Calculated properties

Crystal, Symmetry, Theory, Ti quadrupolar coupling constant C_Q (absolute value) [MHz], Highest ν_NQR(Ti) [MHz]
CsTi2Cl7, #13, r2SCAN+U+rVV10, 33.2, 7.11